Calculated properties

compound	space group	functional	result
SrLaFe2O6	R-3	r2SCAN+U	conventional cell volume (hexagonal axes) 706.8 Å³; number of atoms in the cell 60; volume per atom 11.78 Å³
Au(SeO3)Br	P-1	r2SCAN+rVV10	conventional cell volume (Z = 4) 438.5 Å³
YSc2N3	I4/mmm	PBEsol	conventional cell volume 147.5 Å³; number of formula units Z 2; volume per atom 12.29 Å³
Li2Ti3(N3)N4	R-3m	r2SCAN+D4	conventional cell volume (hexagonal axes) 343.4 Å³; number of formula units Z 3
CaPd2Si2	I4/mmm	r2SCAN	conventional cell volume 174.0 Å³; number of atoms in the cell 10; volume per atom 17.40 Å³
Rb3H2(BH4)	Cmc21	r2SCAN	conventional cell volume 782.4 Å³; number of atoms in the cell 40
Hg2SeTe	I-42m	SevenNet-l3i5+D3(BJ) (machine-learned potential)	conventional cell volume 1034 Å³; number of formula units Z 8
HfTiZrNi4Sb4	I-4	PET-OMat-S (machine-learned potential)	conventional cell volume (Z = 2) 434.4 Å³
lithium gallium sulfide	P21	PET-OMAD-S (machine-learned potential)	conventional cell volume (Z = 4) 318.7 Å³
RbSc3Zr2N6	P-3m1	r2SCAN	conventional cell volume (12 atoms) 156.8 Å³
Ge3C	Imm2	GFN1-xTB (tight binding)	conventional cell volume 291.0 Å³; number of formula units Z 4
β-tin	-	PBE	conventional cell volume (4 atoms) 113.5 Å³